{"formula": "TlLu₂AsSe₂", "sg": "R3̄m, no. 166", "xc": "r2SCAN+rVV10", "cell volume (hexagonal axes, Z = 3) [Å³]": 471.1}
{"formula": "EuPdRuAs₂", "sg": "P4/nmm, no. 129", "xc": "PBE", "unit cell volume [Å³]": 190.6, "number of atoms in the cell": 10}
{"formula": "MnTe", "sg": "P6₃/mmc, no. 194", "xc": "MACE-MPA-0 (machine-learned potential)", "unit cell volume (Z = 2) [Å³]": 95.69}
{"formula": "Ge5S3Te2", "sg": "Immm", "xc": "PET-MAD-S 1.6 (machine-learned potential)", "unit cell volume [Å³]": 454.0, "number of formula units Z": 2}